Compound  Space group  Theory  Result
AlGa₆N₇  R3m  GGA-PBEsol  lowest Γ-point phonon frequency excluding acoustic modes (imaginary reported as negative) 66.57 cm^-1; directionally averaged lattice thermal conductivity κ_L at 300 K 121.5 W/m-K; in-plane (⊥ c) lattice thermal conductivity at 300 K 138.6 W/m-K; c-axis lattice thermal conductivity at 300 K 87.25 W/m-K; average lattice thermal conductivity of the isotopically pure crystal at 300 K 141.2 W/m-K
SiZn₄  I4̄2m  HSE  lowest Γ-point phonon frequency excluding acoustic modes (imaginary reported as negative) -45.11 cm^-1